formula, symmetry, system, functional, result
CaSnRuO6, P-31c, -, DFT (r2SCAN), constant-volume heat capacity at 50 K 27.0 J/(mol K); constant-volume heat capacity at 100 K 71.1 J/(mol K); constant-volume heat capacity at 200 K 137.7 J/(mol K); constant-volume heat capacity at 298 K 173.7 J/(mol K); constant-volume heat capacity at 600 K 208.8 J/(mol K); constant-volume heat capacity at 1000 K 218.7 J/(mol K)
VAl2, P6/mmm, -, PBEsol+DMFT, γ 11.550 mJ/(mol K²)
Be₂GeN₄Si, #121, -, "r2SCAN, harmonic", "upper bound over lower bound of the lowest forbidden phonon frequency range (DFT-r2SCAN, 1 if there is none) 1.11; zero-point energy (r2SCAN) 109.9 meV per atom; r2SCAN vibrational entropy at 298 K 68.0 J/(mol K)"
CoNi₅Pt₂, #12, -, DFT (r2SCAN), energy above the hull (EAH) 25 meV per atom; cohesive energy per atom 4.99 eV atom⁻¹; electronic density of states at the Fermi level N(EF) 1.00 per eV per atom; unrenormalised electronic heat capacity coefficient 18.96 mJ/(mol K²); crystallographic density Dx 12.92 g/cm^3; energy of formation including the spin-orbit interaction -0.070 eV atom⁻¹
As₂CuLaNaNi, #156, "superlattice, 1/1 stacking", PBEsol+DMFT, γ 10.848 mJ/(mol K²)
Cr₂Ga₄Sc, #139, "(101) facet, 3.9-Å-thick slab", PBEsol+DMFT, γ 17.304 mJ/(mol K²)
FePdRh₆, #123, -, DFT (r2SCAN), energy above the hull (EAH) 63 meV per atom; cohesive energy per atom 5.19 eV atom⁻¹; electronic density of states at the Fermi level N(EF) 1.30 per eV per atom; unrenormalised electronic heat capacity coefficient 24.48 mJ/(mol K²); crystallographic density Dx 11.76 g/cm^3
B₄FeIr₂Rh₂Y₂, #69, -, DFT (r2SCAN), energy above the hull (EAH) 46 meV per atom; cohesive energy per atom 6.42 eV atom⁻¹; electronic density of states at the Fermi level N(EF) 0.18 per eV per atom; unrenormalised electronic heat capacity coefficient 4.6 mJ/(mol K²); crystallographic density Dx 10.02 g/cm^3; energy of formation including the spin-orbit interaction -0.702 eV atom⁻¹